Crystal & Symmetry & System & Functional & Result \\
\hline
monoclinic KNpN2 & C2/m & at T = 300 K & r²SCAN & median group speed of heat-carrying modes in the direction of poorest heat conduction 1.7 km/s; median phonon scattering time for heat-carrying modes in the direction of poorest heat conduction 24 ps \\
TiV3W2 & P-3m1 & - & r²SCAN & mean atomic volume 14.9 Å³/atom \\
rhombohedral Gd3InO6 & R-3 & - & r²SCAN & computed bandgap 3.89 eV \\
TaNi5Cu2 & I4/mmm & - & r²SCAN & interband contribution to ε2 at 0.5 eV 59; interband contribution to ε2 at 0.75 eV 56; interband contribution to ε2 at 1 eV 55; interband contribution to ε2 at 1.25 eV 38; interband contribution to ε2 at 1.5 eV 41; interband contribution to ε2 at 2 eV 33 \\
vacancy-ordered double perovskite Cs2TeCl6 & - & at T = 300 K & r2SCAN+rVV10 & median mean free path of heat-carrying phonons 7.4 nm; median vg of heat-carrying phonons 1.4 km/s; median phonon scattering time for heat-carrying modes 4.4 ps \\
chalcopyrite CuBSe2 & I-42d & ε = +3% along [110], all other strain components zero & GGA-PBEsol & lowest Γ-point phonon frequency excluding acoustic modes (imaginary reported as negative) 72.38 cm-1; mean electronic dielectric constant ε∞ 10.01; orientationally averaged refractive index in the long-wavelength limit 3.164 \\
hexagonal MgBe3Se4 & P63mc & - & r2SCANh & computed bandgap 4.33 eV \\
trigonal FeCo2 & P-3m1 & - & r²SCAN & net magnetic moment μ 2.22 μB per atom \\
orthorhombic RbCo2Se3 & Cmcm & - & r²SCAN & Rb-site Vzz 1.61 ×10²¹ V/m²; rubidium electric field gradient (EFG) asymmetry parameter 0.21; abs(CQ) for Rb 5.19 MHz; highest pure quadrupole resonance frequency of rubidium 2.61 MHz; Co-site Vzz -3.33 ×10²¹ V/m²; cobalt electric field gradient (EFG) asymmetry parameter 0.73 \\
hexagonal Ti2CuAl3 & P63/mmc & +2.4% shear deformation between [11-20] and [0001] & GGA-PBEsol & mean nearest-neighbour distance 2.570 Å; shortest Ti–neighbor distance in the first coordination shell 2.798 Å; d_max from Ti to its first coordination shell 3.198 Å \\
hexagonal SrMg3Pd2 & P6/mmm & - & r²SCAN & D(EF) 0.40 per eV per atom \\
monoclinic Hf2VSe6 & C2/m & - & r2SCAN+rVV10 & Fermi-level density of states g(EF) in the presence of SOC 0.37 per eV per atom \\
rhombohedral Li2HgCdI6 & R3 & - & r2SCAN+rVV10 & mean atoms-in-molecules (AIM) basin volume for Li 4.1 Å^3; mean atoms-in-molecules (AIM) basin volume for Hg 28.0 Å^3; mean atoms-in-molecules (AIM) basin volume for Cd 19.7 Å^3; mean atoms-in-molecules (AIM) basin volume for I 46.2 Å^3 \\
Ni2MnGeO6 & R3 & - & r2SCAN+U & pressure derivative of the band gap 15.7 meV/GPa; computed band gap volume deformation potential -3.43 eV; computed V(∂Eg^dir/∂V) -4.19 eV; volume dependence of the magnetic moment, ∂ln m/∂ln V 0.51; B 218 GPa \\
hexagonal CaPdAl & P-62m & - & r²SCAN & abs(CQ) for Al 4.69 MHz; highest pure quadrupole resonance frequency of aluminum 1.33 MHz \\
C8H3Cl2CuNO4 & P21/c & - & r2SCAN+rVV10 & single-crystal elastic constant C11 219 GPa; single-crystal elastic constant C12 6.4 GPa; single-crystal elastic constant C13 6.3 GPa; single-crystal elastic constant C22 26.8 GPa; single-crystal elastic constant C23 10.7 GPa; single-crystal elastic constant C33 18.3 GPa \\